First-principles data

AlPd3Sc4 [P4/mmm, #123] by DFT (r2SCAN) -> E_above_hull 15 meV per atom, atomisation energy per atom 4.80 eV atom⁻¹, density of states at the Fermi level 0.61 per eV per atom, unrenormalized Sommerfeld coefficient γ_0 11.44 mJ/(mol K²), mass per unit volume 5.97 g/cm^3
Sc2Se3Y [Immm, #71] by DFT (r2SCAN) -> E_above_hull 35 meV per atom, atomisation energy per atom 5.15 eV atom⁻¹, density of states at the Fermi level 0.55 per eV per atom, unrenormalized Sommerfeld coefficient γ_0 7.80 mJ/(mol K²), mass per unit volume 5.33 g/cm^3
YPdGe2 [Cmcm] by DFT (r2SCAN) -> E_above_hull 45 meV per atom, atomisation energy per atom 4.75 eV atom⁻¹, density of states at the Fermi level 0.30 per eV per atom, unrenormalized Sommerfeld coefficient γ_0 2.80 mJ/(mol K²), mass per unit volume 7.30 g/cm^3
Nb2W6Mo3 [C2/m] by DFT (r2SCAN) -> E_above_hull 35 meV per atom, atomisation energy per atom 7.09 eV atom⁻¹, density of states at the Fermi level 0.45 per eV per atom, unrenormalized Sommerfeld coefficient γ_0 11.6 mJ/(mol K²), mass per unit volume 14.74 g/cm^3, formation enthalpy with spin-orbit coupling -0.029 eV atom⁻¹
AsNiSc [F-43m, #216] by DFT-PBEsol -> minimum optical phonon frequency ω_min at the Γ point (imaginary modes negative) 216.4 cm-1, average high-frequency dielectric constant 17.44, average linear thermal expansion coefficient at 300 K 9.996 ×10⁻⁶ K⁻¹, thermodynamic Grüneisen parameter γ_th at 300 K 1.624, C_p at 300 K 69.75 J/(mol K), S(298.15 K) 82.89 J/(mol K)
In4NiPtSr2 [Amm2, #38] by DFT (r2SCAN) -> E_above_hull 30 meV per atom, atomisation energy per atom 3.54 eV atom⁻¹, density of states at the Fermi level 0.42 per eV per atom, unrenormalized Sommerfeld coefficient γ_0 7.92 mJ/(mol K²), mass per unit volume 7.66 g/cm^3, formation enthalpy with spin-orbit coupling -0.597 eV atom⁻¹
Co4MoTa [P-3m1, #164] by DFT (r2SCAN) -> E_above_hull 61 meV per atom, atomisation energy per atom 5.43 eV atom⁻¹, density of states at the Fermi level 0.97 per eV per atom, unrenormalized Sommerfeld coefficient γ_0 13.74 mJ/(mol K²), mass per unit volume 11.28 g/cm^3, formation enthalpy with spin-orbit coupling -0.021 eV atom⁻¹
ScRu2Ga [Fm-3m], on the lattice of ScCu2Ga by PBEsol+DMFT -> γ_el 13.280 mJ/(mol K²)
Ag2LaPt [Cmcm, #63] by DFT (r2SCAN) -> E_above_hull 77 meV per atom, atomisation energy per atom 4.40 eV atom⁻¹, density of states at the Fermi level 0.37 per eV per atom, unrenormalized Sommerfeld coefficient γ_0 3.52 mJ/(mol K²), mass per unit volume 10.5 g/cm^3, formation enthalpy with spin-orbit coupling -0.539 eV atom⁻¹
KTl2TcBr8 [P2/m] by r2SCAN+rVV10 -> E_above_hull 100 meV per atom, atomisation energy per atom 2.88 eV atom⁻¹, density of states at the Fermi level 0.29 per eV per atom, unrenormalized Sommerfeld coefficient γ_0 8.3 mJ/(mol K²), mass per unit volume 5.03 g/cm^3, formation enthalpy with spin-orbit coupling -0.840 eV atom⁻¹
Si2Sn [C2/m, #12] by PET-OMAD-S (machine-learned potential) -> minimum optical phonon frequency ω_min at the Γ point (imaginary modes negative) 63.13 cm-1, average linear thermal expansion coefficient at 300 K 2.578 ×10⁻⁶ K⁻¹, thermodynamic Grüneisen parameter γ_th at 300 K 0.344, C_p at 300 K 65.28 J/(mol K), S(298.15 K) 86.79 J/(mol K)
ZrNbFe2P2 [Pmn21], +3% shear strain between [001] and [010] by PBEsol+DMFT -> γ_el 9.930 mJ/(mol K²)
As2YZr [P4/mmm, #123] by DFT (r2SCAN) -> E_above_hull 69 meV per atom, atomisation energy per atom 5.39 eV atom⁻¹, density of states at the Fermi level 0.36 per eV per atom, unrenormalized Sommerfeld coefficient γ_0 3.40 mJ/(mol K²), mass per unit volume 6.16 g/cm^3
ErCo2In [Pmma] by PBEsol, harmonic -> upper bound over lower bound of the lowest phononic bandgap from DFT-PBEsol (taken as 1 without a gap) 1, E_ZPE from PBEsol phonons 25.6 meV per atom, vibrational contribution to the entropy at T = 298 K from DFT-PBEsol 151.6 J/(mol K)
Nb8Pt2Ta3 [P-1, #2] by DFT (r2SCAN) -> E_above_hull 75 meV per atom, atomisation energy per atom 6.90 eV atom⁻¹, density of states at the Fermi level 0.78 per eV per atom, unrenormalized Sommerfeld coefficient γ_0 23.9 mJ/(mol K²), mass per unit volume 12.28 g/cm^3, formation enthalpy with spin-orbit coupling -0.238 eV atom⁻¹
ordered MgSi0.5Ge0.5As2 [I-4, #82] by DFT (r2SCAN) -> average linear thermal expansion coefficient at 300 K 4.511 ×10⁻⁶ K⁻¹, thermodynamic Grüneisen parameter γ_th at 300 K 0.543, C_p at 300 K 90.44 J/(mol K), S(298.15 K) 120.40 J/(mol K)
GeLaO6Ta [P312, #149] by a learned potential, harmonic, at constant volume, on a structure that the potential relaxed and DFT didn't -> constant-volume heat capacity C_V at 298 K (MLIP, harmonic approximation) 167.4 J/(mol K)
ε-NNb [P63/mmc, #194] by DFT (r2SCAN) -> E_above_hull 246 meV per atom, atomisation energy per atom 6.70 eV atom⁻¹, density of states at the Fermi level 0.65 per eV per atom, unrenormalized Sommerfeld coefficient γ_0 3.06 mJ/(mol K²), mass per unit volume 8.17 g/cm^3 [experiment: NNb (NaCl type, Fm-3m): cohesive energy = 7.405 eV per atom; NNb (fcc, Fm-3m): density = 8.4 g/cm³ (298 K); NNb (phase not stated): Sommerfeld coefficient = 2.6 mJ/(mol K²) (low-temperature specific heat)]
Al2O4Pb [Ama2, #40] by r2SCAN, harmonic, at constant volume -> harmonic heat capacity at 298 K by r2SCAN 123.2 J/(mol K)
AgGaSn [Imm2] by DFT (r2SCAN) -> E_above_hull 98 meV per atom, atomisation energy per atom 2.90 eV atom⁻¹, density of states at the Fermi level 0.27 per eV per atom, unrenormalized Sommerfeld coefficient γ_0 1.92 mJ/(mol K²), mass per unit volume 7.54 g/cm^3, formation enthalpy with spin-orbit coupling 0.093 eV atom⁻¹
CdLaTl [P63/mmc, #194] by DFT (r2SCAN) -> E_above_hull 57 meV per atom, atomisation energy per atom 2.83 eV atom⁻¹, density of states at the Fermi level 0.49 per eV per atom, unrenormalized Sommerfeld coefficient γ_0 3.45 mJ/(mol K²), mass per unit volume 8.91 g/cm^3, formation enthalpy with spin-orbit coupling -0.503 eV atom⁻¹
CuPt3 [R-3m, #166] by DFT (r2SCAN) -> E_above_hull 55 meV per atom, atomisation energy per atom 5.32 eV atom⁻¹, density of states at the Fermi level 1.09 per eV per atom, unrenormalized Sommerfeld coefficient γ_0 10.32 mJ/(mol K²), mass per unit volume 18.61 g/cm^3, formation enthalpy with spin-orbit coupling -0.082 eV atom⁻¹
Ag3Ca2Ge4In [P-4m2, #115] by DFT (r2SCAN) -> E_above_hull 87 meV per atom, atomisation energy per atom 3.34 eV atom⁻¹, density of states at the Fermi level 0.25 per eV per atom, unrenormalized Sommerfeld coefficient γ_0 6.0 mJ/(mol K²), mass per unit volume 6.32 g/cm^3
C2TiW2 [Immm, #71] by PBEsol+DMFT -> γ_el 5.220 mJ/(mol K²)